Calculated properties

- Na$_2$InGaS$_4$ (Amm2): WC (remark: doubtful) m$_h$* (harmonic average over directions) 1.605 m_e
- CsPH (C2/m): TASK m$_h$* (harmonic average over directions) 0.881 m_e
- GaAl4As4Bi (I-4m2): mBEEF m$_h$* (harmonic average over directions) 0.345 m_e
- CuAlF6 (P-3): PBEsol (remark: doubtful) m$_h$* (harmonic average over directions) 6.052 m_e, maximum spin magnetic moment on a single atom 0.926 μ_B, ΔE vs. R$\bar{3}$ order -37.74 meV atom⁻¹